formula & symmetry & system & functional & result \\
\hline
Ba5SrZn6 & Cmmm & - & r2SCAN meta-GGA & luminous transmittance of a 10 nm thick film 34 %; width of the hyperbolic region 0.00 eV; mean imaginary dielectric constant ε₂ due to interband transitions at wavelengths of 800 to 2500 nm 25 \\
Zr2TiPd2Ni2As4 & Pm & +3% biaxial strain in the (001) plane & r2SCAN meta-GGA & reflectivity R(λ = 589 nm) 50.23 %; n at 589 nm 3.512; extinction coefficient κ (λ = 589 nm) 2.805; n at 193 nm 1.807; extinction coefficient κ (λ = 193 nm) 2.022 \\